First-principles data

- C7H7LaN2O8 (P-1), electrons: r2SCAN + spin-orbit coupling (remark: The electrons are so heavy that they may hop rather than move in bands, which the calculation assumes) Seebeck coefficient at 600 K and a carrier concentration of 1e+18 cm⁻³ -726 μV/K, Seebeck coefficient at 600 K and a carrier concentration of 1e+19 cm⁻³ -527 μV/K, Seebeck coefficient at 600 K and a carrier concentration of 1e+20 cm⁻³ -328 μV/K, Seebeck coefficient at 600 K and a carrier concentration of 1e+21 cm⁻³ -118 μV/K